Computed values

When GaAlP2 (P3m1) is calculated with r²SCAN, the conduction-band effective mass is 0.29 mₑ.

We ran GGA-PBEsol on rhombohedral RuNi (R3̄m) and found that its softest optical mode frequency at q = 0 (negative if unstable) is 141.2 cm^-1, its ab-plane electron-phonon resistivity at room temperature is 10.23 micro-ohm cm, its phonon-induced electrical resistivity in the c direction at room temperature is 11.11 micro-ohm cm, its total EPC strength λ is 0.480 and its mean free path of electrons at room temperature is 5.078 nm.